Simulation summary

- S$_{2}$TeY$_{2}$ in P-3m1: r²SCAN unit cell volume 133.1 Å³, number of formula units Z 1, volume per atom 26.62 Å³
- Au2MgSiTe4 in I-4: WC cell volume (Z = 2) 484.8 Å³
- Li2PbO3 in C2/c: HSE conventional cell volume (24 atoms) 254.9 Å³, volume per atom 10.62 Å³
- Bi$_{2}$Se$_{4}$Sn in R-3m: r2SCAN+rVV10 volume of the conventional unit cell (hexagonal axes, 21 atoms) 598.9 Å³, volume per atom 28.52 Å³